Calculated properties

At the r2SCAN+rVV10 level, In3GaBi (space group P21/m) shows a reflectance at 450 nm of 79 %, a reflectance at 550 nm of 78 %, a reflectance at 633 nm of 77 % and a reflectance at 650 nm of 77 %.
According to DFT-r2SCAN, LaCoPO (space group P4/nmm, no. 129) has a reflectance at 450 nm of 28 %, a reflectance at 550 nm of 34 %, a reflectance at 633 nm of 39 % and a reflectance at 650 nm of 40 %.
At the DFT-r2SCAN level, W5SiB2 (space group I4/mcm) shows a reflectance at 450 nm of 49 %, a reflectance at 550 nm of 64 %, a reflectance at 633 nm of 69 % and a reflectance at 650 nm of 70 %.
According to DFT-r2SCAN, SrRh2Cu (space group R3m, no. 160) has a reflectance at 450 nm of 55 %, a reflectance at 550 nm of 53 %, a reflectance at 633 nm of 50 % and a reflectance at 650 nm of 49 %.
At the DFT-r2SCAN level, BaAgAu2 (space group R-3m) shows a reflectance at 450 nm of 39 %, a reflectance at 550 nm of 52 %, a reflectance at 633 nm of 59 % and a reflectance at 650 nm of 59 %.
At the DFT-r2SCAN level, NbCuGa (space group I4/mmm, no. 139) shows a reflectance at 450 nm of 49 %, a reflectance at 550 nm of 49 %, a reflectance at 633 nm of 51 % and a reflectance at 650 nm of 51 %.
At the r2SCAN+rVV10 level, AgSb2Se4 (space group C2/m, no. 12) shows a reflectance at 450 nm of 51 %, a reflectance at 550 nm of 47 %, a reflectance at 633 nm of 42 % and a reflectance at 650 nm of 41 %.
According to DFT-r2SCAN, TbMgNi (space group Cmcm, no. 63) has a reflectance at 450 nm of 60 %, a reflectance at 550 nm of 63 %, a reflectance at 633 nm of 65 % and a reflectance at 650 nm of 65 %.
At the DFT-r2SCAN level, Sr2Pd4Ga3Al (space group P-4m2, no. 115) shows a reflectance at 450 nm of 57 %, a reflectance at 550 nm of 70 %, a reflectance at 633 nm of 72 % and a reflectance at 650 nm of 73 %.
According to DFT-r2SCAN, Ru2Rh3 (space group C2/m, no. 12) has a reflectance at 450 nm of 78 %, a reflectance at 550 nm of 80 %, a reflectance at 633 nm of 80 % and a reflectance at 650 nm of 80 %.
At the r2SCAN+rVV10 level, BaSb2 (space group P21/m) shows a reflectance at 450 nm of 44 %, a reflectance at 550 nm of 41 %, a reflectance at 633 nm of 40 % and a reflectance at 650 nm of 40 %.
According to DFT-r2SCAN, Pd2TaGa (space group P4/mmm, no. 123) has a reflectance at 450 nm of 41 %, a reflectance at 550 nm of 50 %, a reflectance at 633 nm of 57 % and a reflectance at 650 nm of 58 %.
According to DFT-r2SCAN, YCoNiB2 (space group I-4m2, no. 119) has a reflectance at 450 nm of 45 %, a reflectance at 550 nm of 44 %, a reflectance at 633 nm of 49 % and a reflectance at 650 nm of 48 %.
According to DFT-r2SCAN, Ba2Ni3Si5 (space group Ibam, no. 72) has a reflectance at 450 nm of 40 %, a reflectance at 550 nm of 43 %, a reflectance at 633 nm of 43 % and a reflectance at 650 nm of 44 %.
According to DFT-r2SCAN, Pd7Ag (space group Fm-3m, no. 225) has a reflectance at 450 nm of 64 %, a reflectance at 550 nm of 67 %, a reflectance at 633 nm of 70 % and a reflectance at 650 nm of 70 %.
According to DFT-r2SCAN, TaTcSi (space group P-62m, no. 189) has a reflectance at 450 nm of 52 %, a reflectance at 550 nm of 54 %, a reflectance at 633 nm of 51 % and a reflectance at 650 nm of 50 %.
According to DFT-r2SCAN, TiCu2P (space group I41/amd, no. 141) has a reflectance at 450 nm of 49 %, a reflectance at 550 nm of 53 %, a reflectance at 633 nm of 54 % and a reflectance at 650 nm of 54 %.
At the DFT-r2SCAN level, Mg5NbIr6 (space group Immm) shows a reflectance at 450 nm of 52 %, a reflectance at 550 nm of 54 %, a reflectance at 633 nm of 55 % and a reflectance at 650 nm of 54 %.
At the DFT-r2SCAN level, Sr2PtCuIn4 (space group Amm2, no. 38) shows a reflectance at 450 nm of 54 %, a reflectance at 550 nm of 54 %, a reflectance at 633 nm of 54 % and a reflectance at 650 nm of 54 %.
According to DFT-r2SCAN, ScMgPd (space group Cmcm) has a reflectance at 450 nm of 43 %, a reflectance at 550 nm of 49 %, a reflectance at 633 nm of 53 % and a reflectance at 650 nm of 55 %.
At the DFT-r2SCAN level, LiIrGe (space group P4/nmm) shows a reflectance at 450 nm of 54 %, a reflectance at 550 nm of 51 %, a reflectance at 633 nm of 46 % and a reflectance at 650 nm of 45 %.
According to DFT-r2SCAN, Ag2GeAsSe4 (space group P1, no. 1) has a reflectance at 450 nm of 44 %, a reflectance at 550 nm of 44 %, a reflectance at 633 nm of 42 % and a reflectance at 650 nm of 41 %.
According to DFT-r2SCAN, Ti2Nb8Rh (space group C2/m) has a reflectance at 450 nm of 56 %, a reflectance at 550 nm of 59 %, a reflectance at 633 nm of 65 % and a reflectance at 650 nm of 66 %.
At the DFT-r2SCAN level, Mg2TiRh4In (space group P4/mmm, no. 123) shows a reflectance at 450 nm of 52 %, a reflectance at 550 nm of 54 %, a reflectance at 633 nm of 53 % and a reflectance at 650 nm of 53 %.